{"formula": "C₂₀H₁₅NO₃", "sg": "P-1", "xc": "r2SCAN+rVV10", "cell volume (78 atoms) [Å³]": 730.1, "volume per atom [Å³]": 9.360}